DFT results

Formula; Space group; Case; Theory; Remark; Result
alpha-quartz SiO2; P3221; Zr on Si's site next to a vacancy of Si; PBE0; "Zr_Si–v_Si(-2) can rearrange into a lower defect; Zr_Si–v_Si(-2) may not be converged; Zr_Si–v_Si(-4) can rearrange into a lower defect; Zr_Si–v_Si(-4) has rearranged away from the named sites; Zr_Si–v_Si(-4) may not be converged; Zr_Si–v_Si can rearrange into a lower defect"; (2-/4-) transition level above the valence band 6.34 eV
Hf5Rh4Zn; #123; -; r²SCAN; -; "imaginary part of the interband dielectric function at 3 eV 9.0; imaginary part of the interband dielectric function at 5 eV 12"